Simulation summary

r2SCAN predicts that Li7Si2O6(AsO4) [Pmn21] has a cell volume (Z = 2) of 398.4 Å³.
HSE06 gives orthorhombic CdAu2SiSe4 [Pmn21, no. 31] a cell volume of 426.2 Å³ and a number of atoms in the cell of 16.
PBEsol gives FrMnCl3 [P63/mmc] (remark: not the ground state) a cell volume of 284.4 Å³ and a number of atoms in the cell of 10.
TPSS gives rhombohedral V2TiC2 [R-3m, no. 166] a cell volume (hexagonal axes) of 158.6 Å³, a number of atoms in the cell of 15 and a volume per atom of 10.58 Å³.